Simulation summary

Compound	Symmetry	System	Method	Result
magnesium monosulfide	R3m, #160	(01-12) surface, outermost layer a half layer of Mg, subsurface S, Mg and S, from the bulk band edges	HSE06	surface electron affinity χ 2.71 eV
ZnI2	I41/acd	-	r2SCAN+rVV10	G 8 GPa; Young's modulus 20 GPa
Cu$_{8}$Se$_{3}$O	F-43m, #216	-	vdW-DF3-opt1	mean atomic volume 20.1 Å³/atom
Li2InGaSe4	I-4	-	GW (G0W0@r2SCAN)	calculated smallest direct gap 3.349 eV